DFT results

r2SCAN+rVV10 predicts that monoclinic BaAg2TiF8 (#10) has a formation energy per atom of -3.0 eV per atom.
r2SCAN+rVV10 gives Y3CTe (Pm-3m) a formation energy per atom of -0.7 eV per atom.
DFT (r2SCAN) gives orthorhombic LaPdCu4 (#65) a formation energy per atom of -0.3 eV per atom.
r2SCAN+rVV10 gives monoclinic K3Pr2HoTe6 (#12) a formation energy per atom of -1.7 eV per atom.
DFT (r2SCAN) gives Cu2(SO4)3 (R-3) a formation energy per atom of -1.1 eV per atom.
r2SCAN+rVV10 predicts that orthorhombic Zn2Ru5Te12 (#31) has a formation energy per atom of -0.4 eV per atom.
HSEsol predicts that monoclinic Cd31SnSe24S8 (#8) has a formation energy per atom of -0.7 eV per atom.
LAK gives carlinite (thallous sulfide) (remark: it relaxed far from the starting structure) a formation energy per atom of -0.5 eV per atom. When Tl2S (R-3) is measured, the formation enthalpy is -22.7 kcal/mol, or -0.328 eV/atom (298 K).
DFT (PBEsol) gives trigonal PbCd2SeTe2 (#156) a formation energy per atom of -0.3 eV per atom.
r2SCAN+rVV10 predicts that orthorhombic Cs4Ta2S11 (#29) has a formation energy per atom of -1.1 eV per atom.
DFT (r2SCAN) gives cubic NiCu3 (#221) a formation energy per atom of 0.0 eV per atom.
RPA@r2SCAN predicts that hexagonal CsCaCO3F (#187) has a formation energy per atom of -2.6 eV per atom.